At the rev-vdW-DF2 level, Hf2MoTiN4 (No. 139) (remark: doubtful: it includes the strain energy of another functional's geometry) shows an E_f of -1.58 eV/atom.